[r²SCAN] rhombohedral Al7Cu2La2Ca (space group R-3m): permittivity at 633 nm (ε1) = -5.7, permittivity at 633 nm (ε2) = 30